First-principles data

At the PBEsol level, Zn3BeTe4 (I-42m) (+1% isotropic strain within the (001) plane) shows a frequency of the lowest Γ-point optical mode (negative values denote imaginary frequencies) of 60.12 1/cm, a mean clamped-ion dielectric constant of 8.647, a n_∞ (orientational average) of 2.941 and an optical anisotropy Δn (n_e − n_o) of -0.036.
According to PBEsol, PtMo5 (Cmmm) (at the lattice parameters of V5Pt) has a frequency of the lowest Γ-point optical mode (negative values denote imaginary frequencies) of -89.22 1/cm.
At the PBEsol level, TiBa3O5 (P-43m) shows a frequency of the lowest Γ-point optical mode (negative values denote imaginary frequencies) of 52.30 1/cm.
At the PET-OMat-S (machine-learned potential) level, In3Y2La (P4/mmm) shows a frequency of the lowest Γ-point optical mode (negative values denote imaginary frequencies) of 64.47 1/cm.
At the HSE06 level, Mo4WNb (Cmmm) shows a frequency of the lowest Γ-point optical mode (negative values denote imaginary frequencies) of 158.8 1/cm.
According to Stillinger-Weber (force field), ordered Hg0.6Zn0.4Se (Imm2) has a frequency of the lowest Γ-point optical mode (negative values denote imaginary frequencies) of 40.57 1/cm.
At the PBEsol level, LiBaSeF (P4/nmm) shows a frequency of the lowest Γ-point optical mode (negative values denote imaginary frequencies) of 80.07 1/cm, a mean clamped-ion dielectric constant of 4.295, a n_∞ (orientational average) of 2.072 and an optical anisotropy Δn (n_e − n_o) of -0.118.
At the PBEsol level, CoIrLaO6 (P312) shows a frequency of the lowest Γ-point optical mode (negative values denote imaginary frequencies) of 109.1 1/cm.